Calculated properties

ZrAsS (Immm) by r2SCAN+rVV10 -> unit cell volume (Z = 4) 230.0 Å³, volume per atom 19.17 Å³
fcc NbH₂ by PBE -> cell volume 94.80 Å³, number of formula units Z 4, volume per atom 7.900 Å³
Sr₃CaLi₂ (P4/mmm) by PBEsol -> cell volume 239.6 Å³, number of formula units Z 1
LiMg₂CoH₄ (I4̄2m) by PBE -> unit cell volume 147.8 Å³, number of atoms in the cell 16
Cd₂BiSbO₆ (R3) by LDA -> volume of the conventional unit cell (hexagonal axes) 405.1 Å³, number of formula units Z 3, volume per atom 13.50 Å³
CoNi (P4/nmm) by EAM (force field) -> cell volume (Z = 4) 88.24 Å³
Hg₂CdSTe₂ (Imm2) by SevenNet-0 (machine-learned potential) -> conventional cell volume 398.8 Å³, number of atoms in the cell 12
Ta₄V₂Ni₃Si₃ (Amm2) by r2SCAN -> volume of the unit cell 324.0 Å³, number of formula units Z 2
Ti2VCoZnSi (P4/nmm) by r2SCAN -> conventional cell volume 989.3 Å³, number of formula units Z 12
Al₂OSe₂ (R3̄m) by rev-vdW-DF2 -> unit-cell volume (hexagonal axes) 331.4 Å³, number of atoms in the cell 15, volume per atom 22.09 Å³
columbite TiO₂ by MACE-MPA-0 (machine-learned potential) -> cell volume 126.9 Å³, number of atoms in the cell 12
Li2Ni3RuO8 (P-1) by r2SCAN+U -> cell volume 142.0 Å³, number of atoms in the cell 14